[DFT (r2SCAN)] AlGeTaO6 in P42nm: unit cell volume (Z = 2) = 179.7 Å³
[DFT (r2SCAN)] monoclinic Sc3GaO in C2/c: unit cell volume = 356.4 Å³, number of formula units Z = 4, volume per atom = 17.82 Å³
[DFT (PBE)] cubic Hg2S in Pn-3m: unit-cell volume (6 atoms) = 227.5 Å³
[DFT (PBEsol)] hexagonal LiS in P-62m: unit cell volume (12 atoms) = 197.5 Å³, volume per atom = 16.46 Å³
[DFT (PBE)] cubic Lu4NiGa12 in Im-3m: unit cell volume = 614.4 Å³, number of atoms in the cell = 34, volume per atom = 18.07 Å³
[DFT (PBEsol)] tetragonal Rb2Li2SeTe in P4mm: cell volume V = 171.4 Å³, number of formula units Z = 1
[DFT (r2SCAN)] tetragonal MgZrN2 in I41/amd: volume of the conventional unit cell = 183.0 Å³, number of formula units Z = 4, volume per atom = 11.44 Å³
[DFT (r2SCAN)] tetragonal SrLaRu2Ge2 in P4mm: cell volume (Z = 1) = 136.5 Å³
[MACE-MPA-0 (machine-learned potential)] trigonal FeMnCo2Ni8 in P-31m: unit-cell volume = 134.3 Å³, number of atoms in the cell = 12, volume per atom = 11.19 Å³
[DFT (r2SCAN)] rhombohedral Li5Pt3 in R-3m: cell volume V (hexagonal axes) = 318.2 Å³, number of formula units Z = 3
[LAK] tetragonal Zn3P2S8 in P-4n2: unit-cell volume (Z = 2) = 575.6 Å³, volume per atom = 22.14 Å³
[BEEF-vdW] tetragonal Au7Cu in I4/mmm: volume of the conventional unit cell (Z = 2) = 286.3 Å³
[DFT (r2SCAN)] monoclinic Na3AlAsP in C2/m: cell volume V = 556.7 Å³, number of atoms in the cell = 24
[DFT (r2SCAN)] Ti3Pt in Pm-3n: unit cell volume (8 atoms) = 126.7 Å³
[PET-OMat-S (machine-learned potential)] tetragonal Rb2YbCl4 in I4/mmm: conventional cell volume = 463.7 Å³, number of formula units Z = 2
[SevenNet-l3i5 (machine-learned potential)] cubic ZrN: unit cell volume (8 atoms) = 98.27 Å³
[WC] tetragonal Li2TaSe2 in P-4m2: cell volume (Z = 1) = 100.9 Å³
[hybrid DFT (HSE06)] K3BBi2 in C2/c: unit cell volume (24 atoms) = 946.2 Å³
[DFT (r2SCAN)] orthorhombic CoB in Pnma: volume of the unit cell (Z = 4) = 60.40 Å³
[N12] tetragonal LaCoIrGe2 in I-4m2: unit cell volume (10 atoms) = 173.3 Å³
[r2SCAN+rVV10] monoclinic CuCo4Pd2Te12 in C2: cell volume (38 atoms) = 859.9 Å³
[DFT (r2SCAN)] cubic ZrMnNi2 in Fm-3m: conventional cell volume = 231.2 Å³, number of formula units Z = 4
[PET-OMat-S (machine-learned potential)] tetragonal ZrTaCoSi2 in I-4m2: volume of the conventional unit cell = 158.0 Å³, number of atoms in the cell = 10, volume per atom = 15.80 Å³
[DFT (r2SCAN)] trigonal Na5TlC12(BH4)2 in P-3m1: cell volume (28 atoms) = 323.7 Å³